{"formula": "orthorhombic C6H4N2O7U", "sg": "P2_12_12_1, #19", "xc": "r2SCAN+rVV10 shifted to the HSE06 gap", "n_∞": 1.78, "high-frequency dielectric constant": 3.17, "RI at 589 nm": 1.82, "long-wavelength birefringence": 0.224, "refractive-index anisotropy at 589 nm": 0.255, "ν_d": 28}
{"formula": "monoclinic Mg2FeSbO6", "sg": "P2_1/m, #11", "xc": "r2SCAN+U shifted to the HSE06 gap", "n_∞": 1.98, "high-frequency dielectric constant": 3.92, "RI at 589 nm": 2.04, "long-wavelength birefringence": 0.056, "refractive-index anisotropy at 589 nm": 0.074, "ν_d": 23}